Simulation summary

We ran r²SCAN on a dilute Cu solute in cubic HfB12 [Fm-3m] (remark: it replaces Hf) and found that its enthalpy of solution at saturation is 1.54 eV and its misfit volume ΔV is 0.9 Å³ per solute atom.
When a dilute Sn solute in Fe7Al [I4/mmm] is calculated with r²SCAN (remark: it replaces Al), the enthalpy of solution at saturation is 0.37 eV and the misfit volume ΔV is 7.5 Å³ per solute atom.